DFT results

1. Li3Zn2OsO6 (space group #12): r2SCAN density 6.44 g/cm³, cohesive energy 4.44 eV/atom
2. IrTeI (space group Pnma): r²SCAN+D4 density 9.30 g/cm³